{"formula": "LiH2F3", "sg": "Pnma, #62", "xc": "r2SCAN + SOC", "valence-band spin splitting [meV]": 0.00, "valence-band linear Rashba/Dresselhaus spin-splitting coefficient [eV Å]": 0.00, "conduction-band spin splitting [meV]": 0.00, "spin-splitting strength α in the conduction band [eV Å]": 0.00}